Computed values

| Formula | Symmetry | System | lab value | Method | Result |
|---|---|---|---|---|---|
| Sr2Au3Sn | R-3m | - | - | PET-OMat-S (machine-learned potential) | elastic modulus C44 18.31 GPa; ν_VRH 0.342; vL (polycrystal) 2.768 km s⁻¹; S-wave velocity of the polycrystalline material 1.357 km s⁻¹; Debye characteristic temperature from elastic data 155.3 K |
| LaSb2O4I | P4/mmm | - | - | MACE-MPA-0 (machine-learned potential) | elastic modulus C44 13.42 GPa; ν_VRH 0.346; vL (polycrystal) 4.182 km s⁻¹; S-wave velocity of the polycrystalline material 2.027 km s⁻¹; Debye characteristic temperature from elastic data 255.1 K |
| TaOF2 | P4/mmm | - | - | LDA | elastic modulus C44 24.01 GPa |
| TaNi6Si | P4/mmm | - | - | PET-OMat-S (machine-learned potential) | elastic modulus C44 121.0 GPa; ν_VRH 0.316; vL (polycrystal) 5.818 km s⁻¹; S-wave velocity of the polycrystalline material 3.016 km s⁻¹; Debye characteristic temperature from elastic data 444.8 K |
| LaTiFe2Ge2 | P-3m1 | - | - | SevenNet-l3i5 (machine-learned potential) | elastic modulus C44 38.63 GPa; ν_VRH 0.332; vL (polycrystal) 4.605 km s⁻¹; S-wave velocity of the polycrystalline material 2.308 km s⁻¹; Debye characteristic temperature from elastic data 297.6 K |
| NaRhS2 | R3m | - | - | PET-OMAD-S (machine-learned potential) | elastic modulus C44 18.92 GPa; ν_VRH 0.271; vL (polycrystal) 4.726 km s⁻¹; S-wave velocity of the polycrystalline material 2.650 km s⁻¹; Debye characteristic temperature from elastic data 337.8 K |
| HfZrInAl | P4mm | - | - | PET-OMAD-S (machine-learned potential) | elastic modulus C44 80.14 GPa; ν_VRH 0.274; vL (polycrystal) 4.587 km s⁻¹; S-wave velocity of the polycrystalline material 2.558 km s⁻¹; Debye characteristic temperature from elastic data 313.4 K |
| Ba2SbBr | R-3m | in the Ba2BiBr lattice | - | SevenNet-l3i5 (machine-learned potential) | elastic modulus C44 8.00 GPa; ν_VRH 0.302; vL (polycrystal) 1.854 km s⁻¹; S-wave velocity of the polycrystalline material 0.987 km s⁻¹; Debye characteristic temperature from elastic data 94.16 K |
| InGeSbTe3 | P3m1 | - | - | GGA-PBEsol | elastic modulus C44 45.75 GPa; ν_VRH 0.241; vL (polycrystal) 3.426 km s⁻¹; S-wave velocity of the polycrystalline material 2.002 km s⁻¹; Debye characteristic temperature from elastic data 214.9 K |
| AgBiOTe | P4/nmm | - | - | GGA-PBEsol | elastic modulus C44 35.13 GPa; ν_VRH 0.301; vL (polycrystal) 3.623 km s⁻¹; S-wave velocity of the polycrystalline material 1.934 km s⁻¹; Debye characteristic temperature from elastic data 234.9 K; density of states within about 0.2 eV of the Fermi energy 0.062 states/eV per atom |
| ordered Sc0.25Al0.75N | R3m | in the GaAl3N4 lattice | - | PET-OMat-S (machine-learned potential) | elastic modulus C44 44.70 GPa; ν_VRH 0.340; vL (polycrystal) 9.596 km s⁻¹; S-wave velocity of the polycrystalline material 4.727 km s⁻¹; Debye characteristic temperature from elastic data 712.1 K |
| Cs2HgPbSe4 | I-4 | - | - | PET-OMAD-S (machine-learned potential) | elastic modulus C44 3.27 GPa; ν_VRH 0.395; vL (polycrystal) 1.969 km s⁻¹; S-wave velocity of the polycrystalline material 0.820 km s⁻¹; Debye characteristic temperature from elastic data 83.49 K |
| Mg2CuAu4 | I4/mmm | - | - | PET-OMat-S (machine-learned potential) | elastic modulus C44 40.12 GPa; ν_VRH 0.376; vL (polycrystal) 3.300 km s⁻¹; S-wave velocity of the polycrystalline material 1.472 km s⁻¹; Debye characteristic temperature from elastic data 187.8 K |
| TaNb6 | I4/mmm | - | - | GFN1-xTB (tight binding) | elastic modulus C44 47.66 GPa; ν_VRH 0.330; vL (polycrystal) 4.222 km s⁻¹; S-wave velocity of the polycrystalline material 2.125 km s⁻¹; Debye characteristic temperature from elastic data 266.8 K |
| Ba6Tc2N6O | R-3 | - | - | PET-OMat-S (machine-learned potential) | elastic modulus C44 17.40 GPa; ν_VRH 0.265; vL (polycrystal) 3.678 km s⁻¹; S-wave velocity of the polycrystalline material 2.079 km s⁻¹; Debye characteristic temperature from elastic data 243.4 K |
| ordered Cd0.25Hg0.75S0.75Te0.25 | R3m | - | - | GGA-PBEsol | elastic modulus C44 12.53 GPa; highest Γ-point phonon frequency of the simulation cell 256.2 cm-1; ν_VRH 0.377; vL (polycrystal) 3.203 km s⁻¹; S-wave velocity of the polycrystalline material 1.422 km s⁻¹; Debye characteristic temperature from elastic data 158.6 K |
| LaCoCd5 | P4/mmm | - | - | PET-OMat-S (machine-learned potential) | elastic modulus C44 22.65 GPa; ν_VRH 0.332; vL (polycrystal) 3.221 km s⁻¹; S-wave velocity of the polycrystalline material 1.616 km s⁻¹; Debye characteristic temperature from elastic data 187.1 K |
| TaRuFeIn | F-43m | in the TaRuFeAl lattice | - | N12 | elastic modulus C44 154.3 GPa; highest spin moment of any atom 0.000 μ_B; ν_VRH 0.315; vL (polycrystal) 6.205 km s⁻¹; S-wave velocity of the polycrystalline material 3.226 km s⁻¹; Debye characteristic temperature from elastic data 451.7 K |
| CuAgZnGeS4 | I-4 | - | - | PET-OMAD-S (machine-learned potential) | elastic modulus C44 37.21 GPa; ν_VRH 0.344; vL (polycrystal) 4.869 km s⁻¹; S-wave velocity of the polycrystalline material 2.376 km s⁻¹; Debye characteristic temperature from elastic data 295.4 K |
| Al | - | - | C44 28 GPa (fcc) | HSEsol | elastic modulus C44 34.8 GPa; elastic modulus C66 34.8 GPa |
| TaPt3 | Pm-3m | - | - | GGA-PBEsol | elastic modulus C44 79.86 GPa; ν_VRH 0.372; vL (polycrystal) 4.407 km s⁻¹; S-wave velocity of the polycrystalline material 1.988 km s⁻¹; Debye characteristic temperature from elastic data 268.1 K |
| MnCo2Ga3 | P4/mmm | - | - | PET-OMat-S (machine-learned potential) | elastic modulus C44 90.24 GPa; ν_VRH 0.301; vL (polycrystal) 5.213 km s⁻¹; S-wave velocity of the polycrystalline material 2.783 km s⁻¹; Debye characteristic temperature from elastic data 399.1 K |
| ScInSe3 | R3m | in the YInSe3 lattice | - | PET-OMAD-S+D3(BJ) (machine-learned potential) | elastic modulus C44 10.87 GPa; ν_VRH 0.225 |
| TaTi2O6 | P312 | - | - | SevenNet-l3i5 (machine-learned potential) | elastic modulus C44 92.36 GPa; ν_VRH 0.287; vL (polycrystal) 6.839 km s⁻¹; S-wave velocity of the polycrystalline material 3.735 km s⁻¹; Debye characteristic temperature from elastic data 558.8 K |
| Y2ZnAl3 | P3m1 | - | - | PET-OMAD-S (machine-learned potential) | elastic modulus C44 69.98 GPa; ν_VRH 0.194; vL (polycrystal) 5.754 km s⁻¹; S-wave velocity of the polycrystalline material 3.544 km s⁻¹; Debye characteristic temperature from elastic data 427.2 K |
| Ti2Co4IrPt | P4/mmm | superlattice with a 1 + 1 repeat | - | PET-OMat-S (machine-learned potential) | elastic modulus C44 160.9 GPa; ν_VRH 0.249; vL (polycrystal) 5.555 km s⁻¹; S-wave velocity of the polycrystalline material 3.210 km s⁻¹; Debye characteristic temperature from elastic data 455.6 K |
| CaNi4SiP2 | P4/mmm | - | - | PET-OMat-S (machine-learned potential) | elastic modulus C44 80.33 GPa; ν_VRH 0.287; vL (polycrystal) 6.222 km s⁻¹; S-wave velocity of the polycrystalline material 3.398 km s⁻¹; Debye characteristic temperature from elastic data 473.0 K |
| Au3NbSe4 | P-43m | - | - | GGA-PBEsol | elastic modulus C44 14.41 GPa; ν_VRH 0.280; vL (polycrystal) 2.815 km s⁻¹; S-wave velocity of the polycrystalline material 1.556 km s⁻¹; Debye characteristic temperature from elastic data 172.3 K |
| ordered Zn0.5Hg0.5S0.25Se0.75 | R3m | - | - | PET-OMat-S (machine-learned potential) | elastic modulus C44 16.08 GPa; ν_VRH 0.331; vL (polycrystal) 3.410 km s⁻¹; S-wave velocity of the polycrystalline material 1.715 km s⁻¹; Debye characteristic temperature from elastic data 192.9 K |
| ordered CdS0.25Te0.75 | P3m1 | - | - | Stillinger-Weber (force field) | elastic modulus C44 21.18 GPa; ν_VRH 0.287; vL (polycrystal) 3.688 km s⁻¹; S-wave velocity of the polycrystalline material 2.015 km s⁻¹; Debye characteristic temperature from elastic data 211.8 K |
| Nb4B2SnS | P-6m2 | - | - | PET-OMat-S (machine-learned potential) | elastic modulus C44 132.2 GPa; ν_VRH 0.238; vL (polycrystal) 6.317 km s⁻¹; S-wave velocity of the polycrystalline material 3.702 km s⁻¹; Debye characteristic temperature from elastic data 489.7 K |
| NaTaO2 | P6_3/mmc | - | - | MACE-MPA-0 (machine-learned potential) | elastic modulus C44 94.55 GPa; ν_VRH 0.242; vL (polycrystal) 5.926 km s⁻¹; S-wave velocity of the polycrystalline material 3.459 km s⁻¹; Debye characteristic temperature from elastic data 514.0 K |